Q: What does SevenNet-0 (machine-learned potential) give for cubic zirconium cobalt boride (Zr2Co6B) [Fm-3m] (remark: without LO-TO splitting)?
A: The highest-frequency Γ mode without LO–TO splitting is 540 cm⁻¹.

Task: estimate the GGA-PBEsol result for trigonal hafnium tantalum aluminum carbide (Hf3TaAl2C2) [P3m1] (remark: without LO-TO splitting).
Answer: highest-frequency Γ mode without LO–TO splitting 637 cm⁻¹

Task: estimate the GGA-PBEsol result for orthorhombic Cu2GeSSe2 [Imm2] (remark: without LO-TO splitting).
Answer: highest-frequency Γ mode without LO–TO splitting 295 cm⁻¹

Q: What does CAM-B3LYP give for tetragonal lead gallium aluminum sulfide (PbGaAlS4) [P4/nbm] (remark: without LO-TO splitting)?
A: The highest-frequency Γ mode without LO–TO splitting is 491 cm⁻¹.

Q: What does GGA-PBEsol give for orthorhombic HgBe3S2Se2 [Pmm2] (under biaxial strain of +1.6% in the (001) plane) (remark: without LO-TO splitting)?
A: The highest-frequency Γ mode without LO–TO splitting is 578 cm⁻¹.

Q: What does MACE-MPA-0 (machine-learned potential) give for tetragonal intermetallic Zn3IrAu2 [P4/mmm] (remark: without LO-TO splitting)?
A: The highest-frequency Γ mode without LO–TO splitting is 186 cm⁻¹.

Task: estimate the r²SCAN result for trigonal cesium lithium gallium fluoride (Cs2LiGaF6) [P-3m1] (remark: without LO-TO splitting).
Answer: highest-frequency Γ mode without LO–TO splitting 570 cm⁻¹

Task: estimate the r2SCAN+D3(BJ) result for rhombohedral intermetallic Eu2CuZn [R3m] (remark: without LO-TO splitting).
Answer: highest-frequency Γ mode without LO–TO splitting 199 cm⁻¹

Task: estimate the rVV10 result for SbGaTe3 [P21/m] (remark: without LO-TO splitting).
Answer: highest-frequency Γ mode without LO–TO splitting 199 cm⁻¹

Q: What does PET-MAD-S 1.6 (machine-learned potential) give for rhombohedral intermetallic La4Sc [R-3m] (pressurized to 2 GPa) (remark: without LO-TO splitting)?
A: The highest-frequency Γ mode without LO–TO splitting is 141 cm⁻¹.

Q: What does r2SCAN+rVV10 give for orthorhombic calcium indium arsenide (Ca3In2As4) [Pnnm] (remark: without LO-TO splitting)?
A: The highest-frequency Γ mode without LO–TO splitting is 248 cm⁻¹.

Q: What does GGA-PBEsol give for orthorhombic Ag2SiSe3 [Cmc21] (remark: without LO-TO splitting)?
A: The highest-frequency Γ mode without LO–TO splitting is 438 cm⁻¹.

Q: What does r²SCAN give for monoclinic cesium platinum oxide (Cs2Pt3O8) [C2/m] (remark: without LO-TO splitting)?
A: The highest-frequency Γ mode without LO–TO splitting is 631 cm⁻¹.

Q: What does r²SCAN give for InNiF6 [R-3] (-1.5% uniaxial strain along [0001]) (remark: without LO-TO splitting)?
A: The highest-frequency Γ mode without LO–TO splitting is 601 cm⁻¹.

Task: estimate the HSE result for monoclinic lead niobium oxide (PbNb2O6) [C2/m] (under biaxial strain of -3% in the (001) plane) (remark: without LO-TO splitting).
Answer: highest-frequency Γ mode without LO–TO splitting 865 cm⁻¹

Q: What does r2SCAN+rVV10 give for orthorhombic barium iron sulfide (Ba3FeS5) [Pnma] (remark: without LO-TO splitting)?
A: The highest-frequency Γ mode without LO–TO splitting is 412 cm⁻¹.